Simulation summary

(111) WAl surface (space group Fd-3m, cubic), 10.8 Å thin film; r²SCAN; work function φ: 4.7 eV
Co2AsTe2, sheet; mBEEF; work function φ: 4.9 eV
(101) YNiSi surface (space group Pnma, orthorhombic), top layer Y, then YNiSi; r²SCAN; work function φ: 2.8 eV
MnNi<sub>5</sub>, (10-10) thin film, ~7 Å thick ({11-20} of the parent hexagonal lattice), outermost Ni replaced by Pt; GGA-PBEsol; work function φ: 5.4 eV
(100) EuIn<sub>2</sub>Ir<sub>4</sub>Ge<sub>4</sub> surface (space group I-42m, tetragonal), 10.4 Å thin film; GGA-PBEsol; work function φ: 4.6 eV
(100) Mn<sub>5</sub>Ga<sub>2</sub>B<sub>2</sub> surface (space group Cmce, orthorhombic), top layer Ga, then 2 Mn; r²SCAN; work function φ: 4.6 eV
MnNi2 (space group Cmmm), (010) surface; r²SCAN; work function φ: 4.4 eV
Y2Mn2Si2C (space group C2/m), (20-1) surface, ending in Y over Mn; r²SCAN; work function φ: 3.0 eV